Computed values

Within GGA-PBEsol, TaNb4VN6 [Amm2] is found to have a volume of the conventional unit cell of 242.8 Å³, a number of atoms in the cell of 24 and a volume per atom of 10.12 Å³.

HfNiAl5 [P4/mmm] was studied in r²SCAN, where its conventional cell volume equals 111.4 Å³ and its number of atoms in the cell equals 7.

Tl3NbO4 [I-43m] was studied in r²SCAN, where its unit cell volume equals 322.4 Å³ and its number of atoms in the cell equals 16.

YFe2NiGa4 [R-3m] was studied in HSE03, where its unit cell volume (hexagonal axes) equals 390.8 Å³ and its number of atoms in the cell equals 24.

Ba2MgRhSn2 [P4/nmm] was studied in r²SCAN, where its unit cell volume equals 373.6 Å³ and its number of formula units Z equals 2.

Ti2AlN [P63/mmc] was studied in GGA-PBEsol, where its unit cell volume (8 atoms) equals 103.0 Å³.

Within GGA-PBEsol, MgZnO2 [R-3m] is found to have a volume of the conventional unit cell (hexagonal axes, 12 atoms) of 114.5 Å³.

Mn3O5 [P-1] was studied in r²SCAN, where its conventional cell volume equals 161.4 Å³, its number of formula units Z equals 2 and its volume per atom equals 10.09 Å³.

Ag2Ta4O11 [R-3c] was studied in r2SCANh, where its volume of the unit cell (hexagonal axes, Z = 6) equals 1227 Å³.

Within HSE06+D3, Sn2GeSi [I-42d] is found to have a unit-cell volume of 429.9 Å³ and a number of formula units Z of 4.

Within PET-OMat-S (machine-learned potential), Pb3SiGe4 [P3m1] is found to have a cell volume (8 atoms) of 243.0 Å³ and a volume per atom of 30.38 Å³.

ZrPb3 [Pm-3m] was studied in GGA-PBE, where its unit cell volume (4 atoms) equals 110.5 Å³ and its volume per atom equals 27.62 Å³.